DFT results

formula & space group & method & result \\
\hline
ZrTiPt & P4/nmm, No. 129 & r2SCAN-L & density of states within about 0.2 eV of the Fermi level 0.634 states/eV per atom \\
Sr12ZnCo5Si12O42 & P1 & r2SCAN+U & bulk modulus 97 GPa \\